Calculated properties

Q: What does rSCAN give for tetragonal Ti₂NiAg in P4/mmm (same cell size and shape as Sc₂NiAg)?
A: The electronic DOS in a window of about ±0.2 eV centered on the Fermi energy is 0.993 states/eV per atom, the average Fermi velocity is 2.568 10⁵ m/s, the DOS spin polarization near EF is 10.89 % and the maximum local spin moment is 0.928 μB.

Task: estimate the HSE06 hybrid DFT result for monoclinic PbGe₃Se₆ in Pm (+2.25% shear deformation between [100] and [010]).
Answer: electronic DOS in a window of about ±0.2 eV centered on the Fermi energy 0.219 states/eV per atom

Task: estimate the HSE12s result for a tetragonal Sc₃Au₂Cu(110) slab in P4/mmm (film thickness 4.7 Å).
Answer: electronic DOS in a window of about ±0.2 eV centered on the Fermi energy 0.645 states/eV per atom

Task: estimate the DFT (PBEsol) result for monoclinic Cu₃Co₄Ru in Cm (same cell size and shape as Rh₃Co₄Ru).
Answer: electronic DOS in a window of about ±0.2 eV centered on the Fermi energy 1.033 states/eV per atom, DOS spin polarization near EF -57.78 % and maximum local spin moment 1.757 μB